Simulation summary

We ran LDA on ordered MgSe0.25S0.25Te0.5 (Ama2, No. 40) (remark: doubtful: it includes the strain energy of another functional's geometry) and found that its total-energy difference E − E(ordered I-4) is 19.91 meV per atom.